First-principles data

Crystal & Symmetry & Method & Electron density of states mass [m_e] & Effective density of conduction states at 300 K [per cm³] & Distance to the next conduction band [eV] & Hole mass [m_e] & Hole density of states mass [m_e] & Effective density of valence states at 300 K [per cm³] \\
\hline
ordered Cs0.5K1.5ZnSn & Pm & r2SCAN meta-GGA & 1.1 & 3e+19 & 0.70 & 1.7 & 3.0 & 1.3e+20 \\